r2SCAN with HSE06 band edges gives S on N's site in WN2 (Fd-3m) (in equilibrium with the phases into which the crystal would decompose) (remark: further charges may be stable) a defect formation energy at the valence band maximum (q = +1) of -0.52 eV and a defect formation energy at the valence band maximum (q = 0) of 0.85 eV.
r2SCAN+rVV10 with HSE06 band edges predicts that a lanthanum substitutional on barium in orthorhombic Ba2CaBi2 (Cmc21) (4a (0, 0.04, 0), allowed μ_i giving the lowest defect ΔH_f) has a defect formation energy at the valence band maximum (q = +1) of -0.15 eV and a defect formation energy at the valence band maximum (q = 0) of 1.19 eV.
r2SCAN+rVV10 with HSE06 band edges gives a silicon-on-sulfur antisite defect in orthorhombic CsSmSiS4 (P212121) (4a (0.12, 0.07, 0.22), allowed μ_i giving the lowest defect ΔH_f) a defect formation energy at the valence band maximum (q = +2) of -0.33 eV, a defect formation energy at the valence band maximum (q = +1) of 1.08 eV, a defect formation energy at the valence band maximum (q = 0) of 2.89 eV, a defect formation energy at the valence band maximum (q = -1) of 5.54 eV and a defect formation energy at the valence band maximum (q = -2) of 8.57 eV.
r2SCAN with HSE06 band edges predicts that an aluminum substitutional on silicon in orthorhombic SiB3 (Imma) (Wyckoff position 8h (0, 0.15, 0.0), at the chemical potential limit most favourable to the defect) (remark: further charges may be stable) has a defect formation energy at the valence band maximum (q = 0) of 1.23 eV and a defect formation energy at the valence band maximum (q = -1) of 2.45 eV.
r2SCAN with HSE06 band edges gives Ga vacancy in CaGa2S4 (Fddd) (site 32h at 0.09 0.3 0.25, in the growth that favours it most) (remark: further charges may be stable) a defect formation energy at the valence band maximum (q = +3) of -0.47 eV, a defect formation energy at the valence band maximum (q = +2) of 0.25 eV, a defect formation energy at the valence band maximum (q = +1) of 0.80 eV, a defect formation energy at the valence band maximum (q = 0) of 2.70 eV, a defect formation energy at the valence band maximum (q = -1) of 4.11 eV and a defect formation energy at the valence band maximum (q = -2) of 5.87 eV.
r2SCAN with HSE06 band edges gives a vacancy on the arsenic sublattice in löllingite (FeAs2) (at the allowed chemical potentials that minimize its formation energy) (remark: further charges may be stable) a defect formation energy at the valence band maximum (q = +2) of 1.41 eV, a defect formation energy at the valence band maximum (q = +1) of 1.92 eV, a defect formation energy at the valence band maximum (q = 0) of 2.89 eV and a defect formation energy at the valence band maximum (q = -1) of 3.72 eV.
r2SCAN+rVV10 with HSE06 band edges gives Ti on V's site in V2O3(SeO3)2 (P21/c) (site 4e at 0.39 0.13 0.63, in the growth that favours it most) a defect formation energy at the valence band maximum (q = +2) of 0.41 eV, a defect formation energy at the valence band maximum (q = 0) of 2.33 eV and a defect formation energy at the valence band maximum (q = -1) of 3.32 eV.
r2SCAN with HSE06 band edges gives a zinc substitutional on gallium in orthorhombic Mg2GaSbN4 (Pmn21) (host decomposition products as atomic reservoirs) a defect formation energy at the valence band maximum (q = +1) of 2.37 eV, a defect formation energy at the valence band maximum (q = 0) of 1.66 eV and a defect formation energy at the valence band maximum (q = -1) of 2.63 eV.